Calculated properties

Task: estimate the HSE06 hybrid DFT result for Ba₃GeO₅ (R3m).
Answer: computed minimum direct energy gap 4.25 eV and bandgap calculated with spin–orbit coupling (SOC) 4.25 eV

Q: What does DD-r²SCANH give for Fe substituting for Mn in Na2MnGeO4 (Pc) (1 in 4)?
A: The computed E_LUMO − E_HOMO is 3.114 eV, the net spin magnetization integrated over the cell is 19 μ_B and the maximum site-projected spin moment is 4.299 μ_B.

Q: What does r2SCAN meta-GGA give for Y4Pt3Si (Pmm2)?
A: The elastic stiffness constant C11 is 131 GPa, the elastic stiffness constant C12 is 89.7 GPa, the elastic stiffness constant C13 is 77.4 GPa, the elastic stiffness constant C22 is 143 GPa, the elastic stiffness constant C23 is 93.2 GPa and the elastic stiffness constant C33 is 155 GPa.

Task: estimate the r2SCAN meta-GGA result for Ca2La2Y (P-3m1).
Answer: largest local spin moment inside an integration sphere 0.10 μ_B

Task: estimate the r²SCAN + SOC result for NbMnGe (I4/mmm).
Answer: spin-only magnetisation 0.67 T

Task: estimate the r2SCAN meta-GGA result for Sr₂PtSn (P2₁/m).
Answer: Pt 5d orbital occupancy per atom 9.4, centre of gravity of the occupied Pt 5d states with respect to the Fermi energy -2.81 eV, Sn 5s orbital occupancy per atom 1.6, centre of gravity of the occupied Sn 5s states with respect to the Fermi energy -7.38 eV, Sn 5p orbital occupancy per atom 3.8 and centre of gravity of the occupied Sn 5p states with respect to the Fermi energy -1.89 eV

Q: What does r²SCAN+rVV10 with the gap of HSE06, with independent particles give for spinel Sn3N4 (Fd-3m) (gap: HSE06, wavelength: 193, period: 100, width: 30, height: 200)?
A: The film refractive index at 193 nm is 2.87 and the extinction coefficient κ of the film at a wavelength of 193 nm is 0.97.

Experiment gives PtSi on GaN a Schottky barrier for electrons of 0.87 eV (n-type, polycrystalline silicide contact).
Q: What does r²SCAN with HSE06 band edges give for the PtSi/GaN(101̄0) contact (remark: this method failed its lab check)?
A: The n-type Schottky barrier is 0.86 eV and the p-type Schottky barrier is 2.29 eV.

Task: estimate the DFT (PBEsol) result for ordered Mg₀.₆Zn₀.₄S₀.₂Te₀.₈ (Cm) (constrained to the Cd₃Zn₂STe₄ lattice).
Answer: lowest zone-centre optic mode frequency (negative when imaginary) 42.29 1/cm

Q: What does r²SCAN+rVV10 give for CaRhSb (Pnma)?
A: The mean E_vac for a set of vacancies is 1.43 eV.

Q: What does r²SCAN+rVV10 give for C₁₂H₁₆Cl₂CuN₄O₈ (P1̄)?
A: The net spin moment is 0.02 μB/atom.

Q: What does r²SCAN+U give for Magnéli phase Ti₇O₁₃?
A: The hydrostatic pressure coefficient of the energy gap is -20.4 meV/GPa, the computed band-gap deformation potential dE_g/d ln V is 3.97 eV, the slope of ln(magnetic moment) vs. ln(volume) is 0.26 and the incompressibility K is 194 GPa.

Task: estimate the PET-OMat-S (machine-learned potential) result for Ca2YS3 (P-3m1) (+1.5% uniaxial strain along [0001]).
Answer: volume 22.5 Å³ per atom

Q: What does r²SCAN+rVV10 give for Co₂Zn (P3̄m1)?
A: The net spin moment is 0.00 μB/atom.

Task: estimate the r2SCAN meta-GGA result for Zr₄Ni₃Pt (Pmm2).
Answer: shear modulus 43.0 GPa, Young's modulus E 118 GPa, lateral contraction ratio ν 0.37, density 8.84 g/cm³, incompressibility K 154 GPa and universal anisotropy index A^U 3.2

Q: What does HSE06 hybrid DFT give for Ag₂Te₃Se₄ (C2/c)?
A: The computed Eg is 0.00 eV.

Q: What does r2SCAN meta-GGA give for SrCu₂Ga₂Al (Cmcm)?
A: The plasma frequency is 3.21 eV, the Fermi-surface rms average of vF is 5.84 ×10⁵ m/s, the ρ0 × λ is 30.5 ×10⁻¹⁶ Ω m², the smallest principal plasma frequency is 2.44 eV, the maximum plasma frequency is 3.64 eV and the figure of merit ρλ along the optimal transport axis is 24.6 ×10⁻¹⁶ Ω m².

Task: estimate the r2SCAN meta-GGA result for Si₂BP (I4̄2d).
Answer: mean vibrational wavenumber of the Si sublattice 365 1/cm, mean vibrational wavenumber of the B sublattice 637 1/cm and mean vibrational wavenumber of the P sublattice 349 1/cm

Task: estimate the HSE06 hybrid DFT result for MnSb3(PO4)4 (Pm).
Answer: magnitude of the largest Mn magnetic moment within atomic spheres 3.50 μ_B

Q: What does r2SCAN meta-GGA give for PrAg2Si2 (I4/mmm) (remark: 4f moments left out)?
A: The net spin moment is 0.00 μB/atom.

Task: estimate the r²SCAN and r²SCAN+rVV10 result for Rb₃SbS₃ (P2₁3).
Answer: low-frequency dielectric constant 7.5

Task: estimate the LDA+U result for O1-nickel dioxide.
Answer: volume 9.1 Å³ per atom

Task: estimate the r²SCAN+rVV10 result for SiSe₂ (silicon diselenide) (P2₁/c).
Answer: computed minimum direct energy gap 2.75 eV

Task: estimate the r2SCAN meta-GGA result for CrZnAl₂ (I4̄m2).
Answer: product of resistivity and electron mean free path along the least favourable axis 26.9 ×10⁻¹⁶ Ω m²